DFT results

According to LAK, Sr_Pb^{0} in cubic Pb6YSr (Fm-3m, No. 225) (32-atom supercell, referenced to the pure elements) (remark: doubtful: it includes the strain energy of another functional's geometry) has a ΔEf of -0.2 eV.
According to HSE06+SOC, holes in orthorhombic AlGaZnO4 (Imma, No. 74) has a Seebeck coefficient α for a doping density of 1e+18/cm³ at 900 K of 900 μV K⁻¹, a Seebeck coefficient α for a doping density of 1e+19/cm³ at 900 K of 702 μV K⁻¹, a Seebeck coefficient α for a doping density of 1e+20/cm³ at 900 K of 504 μV K⁻¹ and a Seebeck coefficient α for a doping density of 1e+21/cm³ at 900 K of 307 μV K⁻¹.